First-principles data

## orthorhombic La6Co5GeC5 (space group Pmmm)
PBEsol+DMFT at 600 K with a fixed double counting results
magnetic-ion character at the poorer band edge in DMFT, set to 0 if gapless or if a wide band determines the gap: 0.00 %

## orthorhombic Sc5ZrIr6 (space group Immm), Mössbauer signal from 193Ir nuclei
DFT-r2SCAN results
mean isomer shift δ with respect to metallic iridium: 1.20 mm/s

## SrFe2As2 (space group I4/mmm), (107) surface
DFT-r2SCAN results
surface energy γ: 0.90 J/m²

## cubic CrAsTe (space group P213)
DFT-r2SCAN results
saturation magnetic polarisation J_s: 0.54 T

## orthorhombic scandium monogermanide (ScGe) (space group Pnma), (001) surface plane, film 5.4 angstroms in thickness
DFT-HSE06 results
density of states within about 0.2 eV of the Fermi energy: 0.672 states/eV per atom

## Sc5Mg4Ag (space group P4/mmm)
DFT-r2SCAN results
R at λ = 450 nm: 54 %
R at λ = 550 nm: 55 %
R at λ = 633 nm: 55 %
R at λ = 650 nm: 55 %

## Ag2Ir2O5 (space group Pmm2)
DFT-r2SCAN results
calculated E_g: 0.00 eV

## MnIr5 (space group P2/m)
PET-OMat-S (machine-learned potential) results
polycrystalline shear modulus in the Voigt-Reuss-Hill approximation: 177.4 GPa
E_Hill: 424.4 GPa
Poisson's ratio (Hill): 0.196
polycrystalline P-wave velocity: 4.873 km s⁻¹
transverse sound velocity v_t of the polycrystalline aggregate: 2.997 km s⁻¹
Debye temperature Θ_D from the average sound velocity: 406.3 K